Formula, Space group, Case, Method, Remark, Result
Ti3ZnAlIn, I4/mmm, -, DFT-LDA, -, volume per atom 16 A^3/atom
CaNbVO6, Cm, +1.5% shear strain between [010] and [100], r2SCAN meta-GGA, doubtful, directionally averaged hole effective mass (harmonic mean) 3.912 m_0
CaZn2Si2O7·H2O, Aea2, -, r2SCAN meta-GGA, -, "square of the largest thickness-shear coupling factor k 7.0 %; maximum e31,f 0.63 C/m2; highest piezoelectric harvester figure of merit 5.8 GPa"
Sc3NiAl2C, Fd-3m, -, r2SCAN meta-GGA, -, E_f -0.7 eV/atom
Sr2Pd5Ag12, "R-3m, rhombohedral", -, r2SCAN meta-GGA, -, volume per atom 19 A^3/atom
LaY3Co, "C2/m, monoclinic", -, r2SCAN meta-GGA, -, bulk modulus B0 43 GPa
Li3PtRh3O8, "R-3m, rhombohedral", -, r²SCAN shifted to the HSE06 gap, -, ordinary refractive index at 589 nm 2.63; refractive index for 589 nm light polarised parallel to the c-axis 2.24
LaCo4Al3, R-3m, -, HSE06 hybrid DFT, -, computed band gap Eg 0.0 eV